First-principles data

| Compound | Space group | Functional | Average distance from the V site to its 6 nearest neighbors [Å] |
|---|---|---|---|
| monoclinic VZrSe4 | P2/m | r2SCAN+rVV10 | 2.549 |